First-principles data

| crystal | symmetry | functional | result |
|---|---|---|---|
| Sn₃Ga₈Te₁₇ | Pm, monoclinic | r²SCAN+rVV10 | cell volume (28 atoms) 900.8 Å³ |
| PbAgCl₃ | Pm, monoclinic | PET-MAD-S 1.6 (machine-learned potential) | cell volume V 164.2 Å³; number of formula units Z 1 |
| Au5Ga | R32 | GGA-PBE | volume of the unit cell (hexagonal axes, Z = 3) 324.7 Å³ |
| 3C-aluminum nitride | - | SevenNet-l3i5 (machine-learned potential) | unit-cell volume 85.26 Å³; number of atoms in the cell 8; volume per atom 10.66 Å³ |
| half-Heusler PtTiGe | F4̄3m, cubic | LDA | volume of the unit cell (Z = 4) 202.4 Å³ |
| SnY₄Te₃ | Cmmm, orthorhombic | r²SCAN+rVV10 | cell volume 469.8 Å³; number of atoms in the cell 16; volume per atom 29.36 Å³ |
| Mg₃AsN | R3̄c, rhombohedral | r²SCAN | cell volume (hexagonal axes) 446.4 Å³; number of formula units Z 6 |
| Li3Zn | P-6m2 | r²SCAN | unit cell volume 68.95 Å³; number of formula units Z 1 |